{"formula": "CuPtSe4", "sg": "C2/m", "xc": "r²SCAN+rVV10", "ε_1 at 633 nm": -9.1, "ε″(633 nm)": 24}
{"formula": "LaYCuAg", "sg": "F4̄3m", "xc": "DFT (r2SCAN)", "ε_1 at 633 nm": -5.1, "ε″(633 nm)": 8.6}